Computed values

orthorhombic BiSeI (space group Pnma) was studied in r2SCAN with spin–orbit coupling (remark: The undoped crystal's own electrons and holes change the coefficient by 10 μV/K or more up to 10¹⁸ per cm³ at 900 K, and the second set's often at heavier doping and lower temperature too. Those values hang on the gap, and on giving electrons and holes the same relaxation time. r2SCAN usually makes a gap too narrow. HSE06 gives these bands a gap of 1.39 eV), where its intrinsic conductivity per unit relaxation time (σ/τ) at T = 600 K equals 0.00033 ×10¹⁸ per Ω m s and its intrinsic conductivity per unit relaxation time (σ/τ) at T = 900 K equals 0.018 ×10¹⁸ per Ω m s.
rhombohedral MgHgSeS (space group R3m) was studied in r2SCAN with spin–orbit coupling (remark: The undoped crystal's own electrons and holes change the coefficient by 10 μV/K or more up to 10¹⁸ per cm³ at 900 K, and the second set's often at heavier doping and lower temperature too. Those values hang on the gap, and on giving electrons and holes the same relaxation time. r2SCAN usually makes a gap too narrow. HSE06 gives these bands a gap of 1.12 eV), where its intrinsic conductivity per unit relaxation time (σ/τ) at T = 600 K equals 0.0042 ×10¹⁸ per Ω m s and its intrinsic conductivity per unit relaxation time (σ/τ) at T = 900 K equals 0.075 ×10¹⁸ per Ω m s.
Within r2SCAN with spin–orbit coupling, monoclinic ordered Sr1.25Ca0.75Si (space group Pm) (remark: The undoped crystal's own electrons and holes change the coefficient by 10 μV/K or more up to 10¹⁸ per cm³ at 600 K and up to 10¹⁹ at 900 K, and the second set's often at heavier doping and lower temperature too. Those values, of which some even have their sign reversed, hang on the gap, and on giving electrons and holes the same relaxation time. r2SCAN usually makes a gap too narrow. HSE06 gives these bands a gap of 0.84 eV) is found to have an intrinsic conductivity per unit relaxation time (σ/τ) at T = 600 K of 0.013 ×10¹⁸ per Ω m s and an intrinsic conductivity per unit relaxation time (σ/τ) at T = 900 K of 0.19 ×10¹⁸ per Ω m s.
CuInTeS (space group R3m) was studied in r2SCAN with spin–orbit coupling (remark: The undoped crystal's own electrons and holes change the coefficient by 10 μV/K or more up to 10²¹ per cm³ at 300 K, up to 10²¹ at 600 K and up to 10²¹ at 900 K, and the second set's often at heavier doping and lower temperature too. Those values, of which some even have their sign reversed, hang on the overlap, and on giving electrons and holes the same relaxation time. r2SCAN can close a real gap. HSE06 gives these bands no gap), where its undoped conductivity σ along lattice vector a divided by scattering time τ at 300 K equals 55 ×10¹⁸ per Ω m s, its undoped conductivity σ along lattice vector a divided by scattering time τ at 600 K equals 58 ×10¹⁸ per Ω m s, its undoped conductivity σ along lattice vector a divided by scattering time τ at 900 K equals 65 ×10¹⁸ per Ω m s, its relaxation-time-normalized electrical conductivity of the undoped crystal parallel to the c axis at 300 K equals 28 ×10¹⁸ per Ω m s, its relaxation-time-normalized electrical conductivity of the undoped crystal parallel to the c axis at 600 K equals 31 ×10¹⁸ per Ω m s and its relaxation-time-normalized electrical conductivity of the undoped crystal parallel to the c axis at 900 K equals 35 ×10¹⁸ per Ω m s.
Within HSE06 with spin–orbit coupling, Bi4Se5S (space group C2/m) is found to have a relaxation-time-normalized conductivity at 300 K (undoped, third-highest principal value) of 0.21 ×10¹⁸ per Ω m s, a relaxation-time-normalized conductivity at 600 K (undoped, third-highest principal value) of 0.80 ×10¹⁸ per Ω m s and a relaxation-time-normalized conductivity at 900 K (undoped, third-highest principal value) of 1.6 ×10¹⁸ per Ω m s.
Within HSE06 with spin–orbit coupling, orthorhombic SrNb8O14 (space group Pbam) is found to have an undoped conductivity σ along lattice vector a divided by scattering time τ at 600 K of 0.0012 ×10¹⁸ per Ω m s, an undoped conductivity σ along lattice vector a divided by scattering time τ at 900 K of 0.033 ×10¹⁸ per Ω m s, an intrinsic b-axis conductivity normalised by the relaxation time τ at 600 K of 0.0012 ×10¹⁸ per Ω m s, an intrinsic b-axis conductivity normalised by the relaxation time τ at 900 K of 0.034 ×10¹⁸ per Ω m s, a relaxation-time-normalized electrical conductivity of the undoped crystal parallel to the c axis at 600 K of 0.0031 ×10¹⁸ per Ω m s and a relaxation-time-normalized electrical conductivity of the undoped crystal parallel to the c axis at 900 K of 0.097 ×10¹⁸ per Ω m s.
Within r2SCAN with spin–orbit coupling, rhombohedral Sb2Se3 (space group R-3m) (remark: The undoped crystal's own electrons and holes change the coefficient by 10 μV/K or more up to 10¹⁸ per cm³ at 300 K, up to 10¹⁹ at 600 K and up to 10²⁰ at 900 K, and the second set's often at heavier doping and lower temperature too. Those values hang on the gap, and on giving electrons and holes the same relaxation time. r2SCAN usually makes a gap too narrow. HSE06 gives these bands a gap of 0.19 eV) is found to have an intrinsic conductivity per unit relaxation time (σ/τ) at T = 300 K of 0.10 ×10¹⁸ per Ω m s, an intrinsic conductivity per unit relaxation time (σ/τ) at T = 600 K of 0.63 ×10¹⁸ per Ω m s and an intrinsic conductivity per unit relaxation time (σ/τ) at T = 900 K of 1.9 ×10¹⁸ per Ω m s.
monoclinic Cu2MgSiTe3S (space group Cm) was studied in r2SCAN with spin–orbit coupling (remark: The undoped crystal's own electrons and holes change the coefficient by 10 μV/K or more up to 10¹⁸ per cm³ at 900 K, and the second set's often at heavier doping and lower temperature too. Those values hang on the gap, and on giving electrons and holes the same relaxation time. r2SCAN usually makes a gap too narrow. HSE06 gives these bands a gap of 1.62 eV), where its electrical conductivity per relaxation time σ/τ of the undoped material in its most conductive direction at 600 K equals 0.00011 ×10¹⁸ per Ω m s, its electrical conductivity per relaxation time σ/τ of the undoped material in its most conductive direction at 900 K equals 0.0093 ×10¹⁸ per Ω m s, its σ2/τ (undoped, 600 K) equals 6.4e-05 ×10¹⁸ per Ω m s, its σ2/τ (undoped, 900 K) equals 0.0050 ×10¹⁸ per Ω m s, its relaxation-time-normalized conductivity at 600 K (undoped, third-highest principal value) equals 6.1e-05 ×10¹⁸ per Ω m s and its relaxation-time-normalized conductivity at 900 K (undoped, third-highest principal value) equals 0.0048 ×10¹⁸ per Ω m s.
Within HSE06 with spin–orbit coupling, W3MoTe2Se6 (space group P-6m2) is found to have an undoped conductivity σ along lattice vector a divided by scattering time τ at 600 K of 0.00068 ×10¹⁸ per Ω m s and an undoped conductivity σ along lattice vector a divided by scattering time τ at 900 K of 0.035 ×10¹⁸ per Ω m s.
Within HSE06 with spin–orbit coupling, orthorhombic Ge2S3 (space group Pnma) is found to have an intrinsic conductivity per unit relaxation time (σ/τ) at T = 600 K of 0.00093 ×10¹⁸ per Ω m s and an intrinsic conductivity per unit relaxation time (σ/τ) at T = 900 K of 0.037 ×10¹⁸ per Ω m s.
Within HSE06 with spin–orbit coupling, monoclinic LiSbS2 (space group C2/c) is found to have an electrical conductivity per relaxation time σ/τ of the undoped material in its most conductive direction at 600 K of 0.0015 ×10¹⁸ per Ω m s, an electrical conductivity per relaxation time σ/τ of the undoped material in its most conductive direction at 900 K of 0.052 ×10¹⁸ per Ω m s, a σ2/τ (undoped, 600 K) of 0.0011 ×10¹⁸ per Ω m s, a σ2/τ (undoped, 900 K) of 0.040 ×10¹⁸ per Ω m s, a relaxation-time-normalized conductivity at 600 K (undoped, third-highest principal value) of 0.00024 ×10¹⁸ per Ω m s and a relaxation-time-normalized conductivity at 900 K (undoped, third-highest principal value) of 0.0079 ×10¹⁸ per Ω m s.
monoclinic SrYAuTe3 (space group P21/m) was studied in r2SCAN with spin–orbit coupling (remark: The undoped crystal's own electrons and holes change the coefficient by 10 μV/K or more up to 10¹⁸ per cm³ at 600 K and up to 10¹⁹ at 900 K, and the second set's often at heavier doping and lower temperature too. Those values hang on the gap, and on giving electrons and holes the same relaxation time. r2SCAN usually makes a gap too narrow. HSE06 gives these bands a gap of 0.79 eV), where its electrical conductivity per relaxation time σ/τ of the undoped material in its most conductive direction at 300 K equals 0.00016 ×10¹⁸ per Ω m s, its electrical conductivity per relaxation time σ/τ of the undoped material in its most conductive direction at 600 K equals 0.051 ×10¹⁸ per Ω m s, its electrical conductivity per relaxation time σ/τ of the undoped material in its most conductive direction at 900 K equals 0.45 ×10¹⁸ per Ω m s, its σ2/τ (undoped, 300 K) equals 9.4e-05 ×10¹⁸ per Ω m s, its σ2/τ (undoped, 600 K) equals 0.032 ×10¹⁸ per Ω m s and its σ2/τ (undoped, 900 K) equals 0.29 ×10¹⁸ per Ω m s.
monoclinic CuZnGaSe3 (space group Cm) was studied in HSE06 with spin–orbit coupling, where its electrical conductivity per relaxation time σ/τ of the undoped material in its most conductive direction at 600 K equals 7.1e-05 ×10¹⁸ per Ω m s, its electrical conductivity per relaxation time σ/τ of the undoped material in its most conductive direction at 900 K equals 0.0057 ×10¹⁸ per Ω m s, its σ2/τ (undoped, 600 K) equals 4.8e-05 ×10¹⁸ per Ω m s, its σ2/τ (undoped, 900 K) equals 0.0038 ×10¹⁸ per Ω m s, its relaxation-time-normalized conductivity at 600 K (undoped, third-highest principal value) equals 3.8e-05 ×10¹⁸ per Ω m s and its relaxation-time-normalized conductivity at 900 K (undoped, third-highest principal value) equals 0.0030 ×10¹⁸ per Ω m s.
Within r2SCAN with spin–orbit coupling, monoclinic Rb2U2O7 (space group P21/c) is found to have an electrical conductivity per relaxation time σ/τ of the undoped material in its most conductive direction at 900 K of 0.00060 ×10¹⁸ per Ω m s, a σ2/τ (undoped, 900 K) of 0.00052 ×10¹⁸ per Ω m s and a relaxation-time-normalized conductivity at 900 K (undoped, third-highest principal value) of 0.00014 ×10¹⁸ per Ω m s.
Within HSE06 with spin–orbit coupling, tetragonal SrZnAsF (space group P4/nmm) is found to have an undoped conductivity σ along lattice vector a divided by scattering time τ at 900 K of 0.0019 ×10¹⁸ per Ω m s and a relaxation-time-normalized electrical conductivity of the undoped crystal parallel to the c axis at 900 K of 6.4e-05 ×10¹⁸ per Ω m s.
Within r2SCAN with spin–orbit coupling, cubic LiMgAuSn (space group F-43m) (remark: The undoped crystal's own electrons and holes change the coefficient by 10 μV/K or more up to 10²⁰ per cm³ at 300 K, up to 10²¹ at 600 K and up to 10²¹ at 900 K, and the second set's often at heavier doping and lower temperature too. Those values, of which some even have their sign reversed, hang on the overlap, and on giving electrons and holes the same relaxation time. r2SCAN can close a real gap. HSE06 gives these bands no gap) is found to have an intrinsic conductivity per unit relaxation time (σ/τ) at T = 300 K of 260 ×10¹⁸ per Ω m s, an intrinsic conductivity per unit relaxation time (σ/τ) at T = 600 K of 260 ×10¹⁸ per Ω m s and an intrinsic conductivity per unit relaxation time (σ/τ) at T = 900 K of 270 ×10¹⁸ per Ω m s.